Simulation summary

A (10-10) slab of NZr2 in P-3m1 (11.3 Å slab) was studied in DFT (PBEsol), where its γ_surf equals 2.4 J m-2.